Simulation summary

ZnNi₃O₄ (space group Pm3̄m), temperature: 300
functional: r2SCAN+U
4-phonon to total scattering rate ratio τ_4ph⁻¹/τ_tot⁻¹ for heat-carrying modes (phonon BTE, r2SCAN+U, 300 K): 7.6 %
r2SCAN+U BTE phonon MFP at 50% thermal conductivity accumulation at 300 K: 268.6 nm
r2SCAN+U isotope effect P = κ_pure/κ_nat − 1 on the lattice thermal conductivity at 300 K: 2.4 %

LiWOF₄ (space group P4/n), temperature: 300
functional: r2SCAN+U
4-phonon to total scattering rate ratio τ_4ph⁻¹/τ_tot⁻¹ for heat-carrying modes (phonon BTE, r2SCAN+U, 300 K): 25.9 %
r2SCAN+U BTE phonon MFP at 50% thermal conductivity accumulation at 300 K: 6.3 nm